When Cl₆HgPaRb in No. 163 is calculated with r2SCAN+rVV10, the energy above hull is 105 meV/atom, the cohesive energy is 3.74 eV/atom, the density is 3.72 g/cm³ and the formation energy with spin-orbit coupling is -1.923 eV/atom. We ran r2SCAN+U on CuO₈P₂Pb₂ in No. 12 and found that its energy above hull is 5 meV/atom, its density is 5.79 g/cm³ and its formation energy with spin-orbit coupling is -1.974 eV/atom.